Simulation summary

Compound & Space group & Functional & Result \\
\hline
V2GeC MAX phase & - & DFT (r2SCAN) & field gradient Vzz (V) 0.25 ×10²¹ V/m²; field gradient's asymmetry (V) 0.00; quadrupole coupling size (V) 0.317 MHz; highest NQR line (V) 0.068 MHz; field gradient Vzz (Ge) -17.2 ×10²¹ V/m²; field gradient's asymmetry (Ge) 0.00 \\
TlCuScCl6 & C2 & r2SCAN+U+rVV10 & field gradient Vzz (Sc) -1.80 ×10²¹ V/m²; field gradient's asymmetry (Sc) 0.62; quadrupole coupling size (Sc) 9.57 MHz; highest NQR line (Sc) 1.97 MHz \\
NiCo5 & No. 38 & DFT (r2SCAN) & field gradient Vzz (Ni) 0.86 ×10²¹ V/m²; field gradient's asymmetry (Ni) 0.72; quadrupole coupling size (Ni) 3.39 MHz; highest NQR line (Ni) 1.84 MHz \\
Ru5V4Ta & No. 123 & DFT (r2SCAN) & field gradient Vzz (Ta) -6.11 ×10²¹ V/m²; field gradient's asymmetry (Ta) 0.00; quadrupole coupling size (Ta) 468 MHz; highest NQR line (Ta) 100 MHz \\
Cs2MnPdBr6 & Fm-3m & r2SCAN+U+rVV10 & field gradient Vzz (Cs) 0.00 ×10²¹ V/m²; field gradient Vzz (Mn) 0.00 ×10²¹ V/m²; field gradient Vzz (Pd) 0.00 ×10²¹ V/m²; field gradient Vzz (Br) 34.4 ×10²¹ V/m²; field gradient's asymmetry (Br) 0.00; quadrupole coupling size (Br) 257 MHz \\
HfCu2Fr2Se4 & No. 21 & r2SCAN+rVV10 & field gradient Vzz (Fr) -14.9 ×10²¹ V/m²; field gradient's asymmetry (Fr) 0.02; field gradient Vzz (Hf) 9.90 ×10²¹ V/m²; field gradient's asymmetry (Hf) 0.05; quadrupole coupling size (Hf) 807 MHz; highest NQR line (Hf) 173 MHz \\
Ir2Mg2La & No. 139 & DFT (r2SCAN) & field gradient Vzz (La) 10.5 ×10²¹ V/m²; field gradient's asymmetry (La) 0.00; quadrupole coupling size (La) 52.1 MHz; highest NQR line (La) 11.2 MHz; field gradient Vzz (Mg) 0.24 ×10²¹ V/m²; field gradient's asymmetry (Mg) 0.00 \\
Ca3Co4Sn4 & I-43m & DFT (r2SCAN) & field gradient Vzz (Ca) -4.50 ×10²¹ V/m²; field gradient's asymmetry (Ca) 0.00; quadrupole coupling size (Ca) 4.44 MHz; highest NQR line (Ca) 0.951 MHz; field gradient Vzz (Co) -0.70 ×10²¹ V/m²; field gradient's asymmetry (Co) 0.00 \\